First-principles data

AlPd$_{5}$Y$_{3}$ (Imma, orthorhombic) by r2SCAN meta-GGA → unscreened plasma energy of free electrons 3.36 eV, least unscreened plasma energy over polarisations 3.19 eV, lowest plasmon 11.14 eV, plasmonic quality −ε1/ε2 at 633 nm 0.33, sunlight absorbed by an opaque piece 41 %, daylight through a 10 nm film 34 %
Au$_{4}$PdMg$_{2}$ (I4/mmm, tetragonal) by r2SCAN meta-GGA → unscreened plasma energy of free electrons 4.75 eV, least unscreened plasma energy over polarisations 4.49 eV, plasmonic quality −ε1/ε2 at 633 nm 0.84, sunlight absorbed by an opaque piece 30 %, daylight through a 10 nm film 28 %, width of hyperbolic range 0.00 eV
PdMgSc$_{2}$ (P4/mmm, tetragonal) by r2SCAN meta-GGA → unscreened plasma energy of free electrons 4.21 eV, least unscreened plasma energy over polarisations 3.62 eV, lowest plasmon 11.65 eV, plasmonic quality −ε1/ε2 at 633 nm 0.44, sunlight absorbed by an opaque piece 41 %, daylight through a 10 nm film 40 %
Ir$_{3}$Ni$_{5}$ (P4/mmm, tetragonal) by r2SCAN meta-GGA → unscreened plasma energy of free electrons 6.13 eV, least unscreened plasma energy over polarisations 5.35 eV, lowest plasmon 21.81 eV, plasmonic quality −ε1/ε2 at 633 nm 0.70, sunlight absorbed by an opaque piece 24 %, daylight through a 10 nm film 14 %
In$_{6}$Mg$_{5}$ (P-1, triclinic) by r2SCAN meta-GGA → unscreened plasma energy of free electrons 7.87 eV, least unscreened plasma energy over polarisations 7.24 eV, lowest plasmon 11.38 eV, plasmonic quality −ε1/ε2 at 633 nm 0.91, sunlight absorbed by an opaque piece 19 %, daylight through a 10 nm film 17 %
Al$_{3}$Rh$_{7}$ (C2/m, monoclinic) by r2SCAN meta-GGA → unscreened plasma energy of free electrons 3.54 eV, least unscreened plasma energy over polarisations 2.43 eV, lowest plasmon 19.94 eV, plasmonic quality −ε1/ε2 at 633 nm 0.26, sunlight absorbed by an opaque piece 33 %, daylight through a 10 nm film 15 %
Ba4Bi3InO12 (Im-3m) by r2SCAN meta-GGA → unscreened plasma energy of free electrons 2.16 eV, lowest plasmon 1.47 eV, width of clear window above plasmon 0.91 eV, sunlight absorbed by an opaque piece 71 %, daylight through a 10 nm film 90 %, mean interband ε2 from 800 to 2500 nm 7.5
Zn$_{3}$Ir (Pmmn, orthorhombic) by r2SCAN meta-GGA → unscreened plasma energy of free electrons 5.22 eV, least unscreened plasma energy over polarisations 4.33 eV, lowest plasmon 16.78 eV, plasmonic quality −ε1/ε2 at 633 nm 0.02, sunlight absorbed by an opaque piece 40 %, daylight through a 10 nm film 23 %
MgLaN$_{3}$ (P-1, triclinic) by r2SCAN meta-GGA → unscreened plasma energy of free electrons 2.56 eV, least unscreened plasma energy over polarisations 0.65 eV, lowest plasmon 1.87 eV, width of clear window above plasmon 0.25 eV, sunlight absorbed by an opaque piece 62 %, daylight through a 10 nm film 77 %